DFT results

Y4MgAgZn2 (space group R-3m, rhombohedral)
functional: DFT-r2SCAN
imaginary dielectric function ε2 (interband only) at 0.5 eV: 61
imaginary dielectric function ε2 (interband only) at 0.75 eV: 28
imaginary dielectric function ε2 (interband only) at 1 eV: 19
imaginary dielectric function ε2 (interband only) at 1.25 eV: 16
imaginary dielectric function ε2 (interband only) at 1.5 eV: 17
imaginary dielectric function ε2 (interband only) at 2 eV: 16

Nb3CSb (space group Cmcm)
functional: DFT-r2SCAN
imaginary dielectric function ε2 (interband only) at 3 eV: 15
imaginary dielectric function ε2 (interband only) at 5 eV: 12

ScTi2GaC (space group P4/mmm, tetragonal)
functional: DFT-r2SCAN
imaginary dielectric function ε2 (interband only) at 0.5 eV: 4.5
imaginary dielectric function ε2 (interband only) at 0.75 eV: 8.0
imaginary dielectric function ε2 (interband only) at 1 eV: 10
imaginary dielectric function ε2 (interband only) at 1.25 eV: 12
imaginary dielectric function ε2 (interband only) at 1.5 eV: 13
imaginary dielectric function ε2 (interband only) at 2 eV: 22

Pd2RhSb (space group F-43m)
functional: DFT-r2SCAN
imaginary dielectric function ε2 (interband only) at 3 eV: 9.3
imaginary dielectric function ε2 (interband only) at 5 eV: 6.4

Cu3Ag2Al2 (space group C2/m, monoclinic)
functional: DFT-r2SCAN
imaginary dielectric function ε2 (interband only) at 3 eV: 11
imaginary dielectric function ε2 (interband only) at 5 eV: 5.1

Ca2NiSn3 (space group Cm)
functional: DFT-r2SCAN
imaginary dielectric function ε2 (interband only) at 3 eV: 15
imaginary dielectric function ε2 (interband only) at 5 eV: 5.9

TaNb6W (space group P4/mmm)
functional: DFT-r2SCAN
imaginary dielectric function ε2 (interband only) at 3 eV: 20
imaginary dielectric function ε2 (interband only) at 5 eV: 24

Li4Si2H (space group Cmmm, orthorhombic)
functional: DFT-r2SCAN
imaginary dielectric function ε2 (interband only) at 3 eV: 9.5
imaginary dielectric function ε2 (interband only) at 5 eV: 11

Ba2Pd3In6 (space group P-62m, hexagonal)
functional: DFT-r2SCAN
imaginary dielectric function ε2 (interband only) at 0.5 eV: 46
imaginary dielectric function ε2 (interband only) at 0.75 eV: 50
imaginary dielectric function ε2 (interband only) at 1 eV: 57
imaginary dielectric function ε2 (interband only) at 1.25 eV: 36
imaginary dielectric function ε2 (interband only) at 1.5 eV: 21
imaginary dielectric function ε2 (interband only) at 2 eV: 16

Sc2RuRh (space group P4/mmm, tetragonal)
functional: DFT-r2SCAN
imaginary dielectric function ε2 (interband only) at 0.5 eV: 44
imaginary dielectric function ε2 (interband only) at 0.75 eV: 32
imaginary dielectric function ε2 (interband only) at 1 eV: 21
imaginary dielectric function ε2 (interband only) at 1.25 eV: 16
imaginary dielectric function ε2 (interband only) at 1.5 eV: 13
imaginary dielectric function ε2 (interband only) at 2 eV: 10

Ag6Au5Zn (space group Immm, orthorhombic)
functional: DFT-r2SCAN
imaginary dielectric function ε2 (interband only) at 0.5 eV: 55
imaginary dielectric function ε2 (interband only) at 0.75 eV: 17
imaginary dielectric function ε2 (interband only) at 1 eV: 11
imaginary dielectric function ε2 (interband only) at 1.25 eV: 8.7
imaginary dielectric function ε2 (interband only) at 1.5 eV: 4.3
imaginary dielectric function ε2 (interband only) at 2 eV: 2.0

AlTa4Se8 (space group F-43m, cubic)
functional: DFT-r2SCAN
imaginary dielectric function ε2 (interband only) at 0.5 eV: 3.3
imaginary dielectric function ε2 (interband only) at 0.75 eV: 0.48
imaginary dielectric function ε2 (interband only) at 1 eV: 10
imaginary dielectric function ε2 (interband only) at 1.25 eV: 3.3
imaginary dielectric function ε2 (interband only) at 1.5 eV: 0.73
imaginary dielectric function ε2 (interband only) at 2 eV: 7.1